Al₂Se₄Sr in I4̄ by DFT (PBE) => unit-cell volume 398.2 Å³, number of formula units Z 2, volume per atom 28.44 Å³
ScTeI7 in C2/m by r2SCAN+rVV10 => unit-cell volume (36 atoms) 1450 Å³